First-principles data

[MACE-MPA-0 (machine-learned potential)] monoclinic PtNiSb₄ (space group P2/m, No. 10): volume of the unit cell = 137.7 Å³, number of atoms in the cell = 6
[SevenNet-l3i5 (machine-learned potential)] Au2Cu3 (space group R-3m): volume of the unit cell (hexagonal axes, Z = 3) = 219.7 Å³, volume per atom = 14.65 Å³
[SevenNet-0 (machine-learned potential)] monoclinic ordered Ba₂NCl₀.₅I₀.₅ (space group C2/m, No. 12): volume of the unit cell = 488.1 Å³, number of atoms in the cell = 16
[PBEsol] hcp Co (space group P63/mmc): volume of the unit cell = 20.66 Å³, number of atoms in the cell = 2